Calculated properties

When Rb2OsF6 (Fm-3m, cubic) is calculated with DFT-r2SCAN (remark: another spin order may be lower), the total magnetic moment is 2.00 μB/formula unit. When ScAuGe (F-43m, cubic) is calculated with SCAN, the total magnetic moment is 0.00 μB/formula unit. When KTlGe2Te3 (P213, cubic) is calculated with r2SCAN+rVV10, the total magnetic moment is 0.00 μB/formula unit. We ran DFT-HSE06 on EuAuP (I-4m2, tetragonal) (remark: another spin order may be lower) and found that its total magnetic moment is 7.00 μB/formula unit. When Ba3Ag2Ge4 (C2/m, monoclinic) is calculated with DFT-r2SCAN, the total magnetic moment is 0.40 μB/formula unit. When Al(TeO3)F (P3) is calculated with DFT-r2SCAN, the total magnetic moment is 0.00 μB/formula unit. When CeNi2P2 (I4/mmm, tetragonal) is calculated with DFT-r2SCAN, the total magnetic moment is 0.00 μB/formula unit. We ran r2SCAN+rVV10 on Ge3SiTe5 (R-3m, rhombohedral) and found that its total magnetic moment is 0.00 μB/formula unit. When Mn3Co3Ga2 (R3m, rhombohedral) is calculated with DFT-r2SCAN, the total magnetic moment is 6.15 μB/formula unit. When Ta3SiTe6 (Pnma, orthorhombic) is calculated with r2SCAN+D4, the total magnetic moment is 0.00 μB/formula unit. We ran r2SCAN+U on Sr2VWO6 (I4/m) and found that its total magnetic moment is 0.00 μB/formula unit. When Li2(IO3)2(O2) (P1) is calculated with DFT-r2SCAN, the total magnetic moment is 0.00 μB/formula unit. We ran r2SCAN+rVV10 on Sc2BeSi3 (P6/mmm) and found that its total magnetic moment is 0.00 μB/formula unit. We ran vdW-DF2 on K2V2Br5Cl (Amm2) (remark: not the ground state) and found that its total magnetic moment is 6.0 μB/formula unit. When CuAu-ordered CuInTe2 (P-4m2) is calculated with DFT-r2SCAN, the total magnetic moment is 0.00 μB/formula unit. When cubic monostrontium ruthenate (Pm-3m, cubic) is calculated with TPSS, the total magnetic moment is 2.03 μB/formula unit. When Mn4Pd8MgInBi2 (C2/m, monoclinic) is calculated with DFT-r2SCAN (remark: another spin order may be lower), the total magnetic moment is 18.26 μB/formula unit. We ran DFT-r2SCAN on Ba3PbO (Imma, orthorhombic) and found that its total magnetic moment is 0.00 μB/formula unit. We ran DFT-r2SCAN on MnCo3 (R-3m, rhombohedral) and found that its total magnetic moment is 8.96 μB/formula unit. We ran r2SCAN+U on MnAuF5 (Cm, monoclinic) and found that its total magnetic moment is 0.00 μB/formula unit. When Ag17Bi (C2/m, monoclinic) is calculated with DFT-r2SCAN, the total magnetic moment is 0.00 μB/formula unit. When Ba6SbP3 (P21/m, monoclinic) is calculated with r2SCAN+rVV10, the total magnetic moment is 0.00 μB/formula unit. We ran DFT-r2SCAN on Y2MgGa2 (P4/mbm, tetragonal) and found that its total magnetic moment is 0.00 μB/formula unit. We ran r2SCAN+rVV10 on Cu2MnTiS2Se2 (Fmm2) (remark: not the ground state) and found that its total magnetic moment is 5.00 μB/formula unit. We ran DFT-r2SCAN on Cs3Na(O2)4 (I-42m, tetragonal) and found that its total magnetic moment is 0.00 μB/formula unit. We ran r2SCAN+rVV10 on CsCr2F7 (Cmcm, orthorhombic) and found that its total magnetic moment is 0.00 μB/formula unit. When CsFeGe2O6 (P1, triclinic) is calculated with r2SCAN+U, the total magnetic moment is 0.00 μB/formula unit. We ran DFT-r2SCAN on Ba2EuTaO6 (Fm-3m, cubic) and found that its total magnetic moment is 6.0 μB/formula unit. When ZrGeO4 (zirconium orthogermanate) (I41/a, tetragonal) is calculated with PBE0, the total magnetic moment is 0.00 μB/formula unit. When Cs2VMnF6 (Fm-3m, cubic) is calculated with r2SCAN+SOC, the total magnetic moment is 2.0 μB/formula unit. When BaPd3Zn5 (Cmcm, orthorhombic) is calculated with r2SCAN+rVV10, the total magnetic moment is 0.00 μB/formula unit. We ran DFT-r2SCAN on MgZnBeO3 (P6322, hexagonal) and found that its total magnetic moment is 0.00 μB/formula unit.